Calculated properties

According to r²SCAN, ScPdCuNi3 (space group R3m, No. 160) has a volume of the conventional unit cell (hexagonal axes) of 229.9 Å³ and a number of formula units Z of 3.
At the PET-OMAD-S (machine-learned potential) level, BeCdSeTe (space group I212121) shows a volume of the conventional unit cell (Z = 4) of 391.8 Å³.
At the AM05 level, TaFeNi2 (space group P4/mmm) shows a volume of the conventional unit cell (4 atoms) of 47.17 Å³ and a volume per atom of 11.79 Å³.
At the WC level, GeSi3 (space group R3m) shows a volume of the conventional unit cell (hexagonal axes) of 248.9 Å³, a number of formula units Z of 3 and a volume per atom of 20.75 Å³.
According to PET-OMat-S (machine-learned potential), Cd3Hg2S3Se2 (space group R3m, No. 160) has a volume of the conventional unit cell (hexagonal axes) of 838.3 Å³, a number of formula units Z of 3 and a volume per atom of 27.94 Å³.
According to GGA-PBE, cubic SrSnO3 has a volume of the conventional unit cell (5 atoms) of 69.33 Å³ and a volume per atom of 13.87 Å³.
At the MS-PBEl level, Li2TlAsSe2S2 (space group Fmm2, No. 42) (remark: doubtful: it relaxed to a cell whose proportions differ from the given one's by over 8%) shows a volume of the conventional unit cell of 805.5 Å³ and a number of atoms in the cell of 32.
At the r²SCAN level, ScCo3GeC (space group P6/mmm, No. 191) shows a volume of the conventional unit cell of 137.8 Å³ and a number of formula units Z of 2.
At the r²SCAN level, Sc3ZrO6 (space group P21/m) shows a volume of the conventional unit cell (Z = 2) of 221.4 Å³ and a volume per atom of 11.07 Å³.
According to r²SCAN, Mg2Rh5ZnB2 (space group P4/mbm) has a volume of the conventional unit cell of 253.0 Å³ and a number of formula units Z of 2.
According to GGA-PBE, Ti3Hg (space group Pm-3m, No. 221) has a volume of the conventional unit cell of 71.03 Å³, a number of atoms in the cell of 4 and a volume per atom of 17.76 Å³.
According to GGA-PBE, Cs2CuBi (space group Cmcm) has a volume of the conventional unit cell (Z = 4) of 706.2 Å³.
According to r²SCAN, Nb3IrB4 (space group P-6m2, No. 187) has a volume of the conventional unit cell of 88.64 Å³ and a number of atoms in the cell of 8.
At the r²SCAN+rVV10 level, FeAu5Ag2 (space group I4/mmm) shows a volume of the conventional unit cell (16 atoms) of 266.1 Å³.
At the r²SCAN level, 1T-SnSe2 shows a volume of the conventional unit cell (3 atoms) of 83.40 Å³.
At the r²SCAN level, LuScO3 (space group Pnma, No. 62) shows a volume of the conventional unit cell of 238.0 Å³ and a number of atoms in the cell of 20.
At the r²SCAN level, In2S3 (space group Imm2, No. 44) shows a volume of the conventional unit cell of 267.1 Å³, a number of formula units Z of 2 and a volume per atom of 26.71 Å³.
At the GGA-PBEsol level, C15 LaCo2 (space group Fd-3m, No. 227) shows a volume of the conventional unit cell of 363.5 Å³ and a number of atoms in the cell of 24.
At the SOGGA11 level, Zn2SnSe3S (space group Cm) shows a volume of the conventional unit cell of 394.6 Å³, a number of atoms in the cell of 14 and a volume per atom of 28.19 Å³.
At the r²SCAN level, Nb2S5 (space group P21/m, No. 11) shows a volume of the conventional unit cell of 285.0 Å³ and a number of formula units Z of 2.
According to PET-OMATPES (a learned potential that was trained on r²SCAN), at its own relaxed structure and not DFT's, UO2 (space group Fm-3m) has a volume of the conventional unit cell (12 atoms) of 161.9 Å³.
At the TM level, Fr2Ga2Bi2O (space group C2/m, No. 12) shows a volume of the conventional unit cell (14 atoms) of 449.2 Å³.
According to RPBE+U, ZnSiN2 (space group R3m, No. 160) has a volume of the conventional unit cell (hexagonal axes, Z = 3) of 127.1 Å³ and a volume per atom of 10.59 Å³.
According to r²SCAN+D4, Cl2·H2O (space group I-4, No. 82) has a volume of the conventional unit cell (40 atoms) of 687.2 Å³.
According to r²SCAN, Nb2BN (space group Cmcm, No. 63) has a volume of the conventional unit cell of 176.6 Å³, a number of atoms in the cell of 16 and a volume per atom of 11.04 Å³.
According to PET-OMat-S (machine-learned potential), cubic GaP has a volume of the conventional unit cell (Z = 4) of 167.0 Å³.
At the GGA-PBE level, PdNiSi (space group F-43m, No. 216) shows a volume of the conventional unit cell (12 atoms) of 175.8 Å³ and a volume per atom of 14.65 Å³.
According to HSE, Ti5Cr (space group Cmmm, No. 65) has a volume of the conventional unit cell of 193.5 Å³ and a number of atoms in the cell of 12.
According to PET-OMat-S (machine-learned potential), Cs2LiAgBr2Cl2 (space group Pmm2) has a volume of the conventional unit cell of 271.0 Å³, a number of atoms in the cell of 8 and a volume per atom of 33.87 Å³.
According to r²SCAN, Zr3Bi2P (space group Cmcm, No. 63) has a volume of the conventional unit cell (24 atoms) of 544.7 Å³.
At the GGA-PBEsol level, CoRhAl2 (space group P4/mmm, No. 123) shows a volume of the conventional unit cell (4 atoms) of 48.92 Å³.
According to r²SCAN+U, Rb2Os2Mo6O27 (space group R-3) has a volume of the conventional unit cell (hexagonal axes) of 2100 Å³ and a number of atoms in the cell of 111.